Simulation summary

Q: What does GGA-PBE give for Cu2InAlSe4 [I-4] (under uniaxial strain of +3% in the [100] direction, other dimensions fixed)?
A: The calculated band gap is 0.23 eV.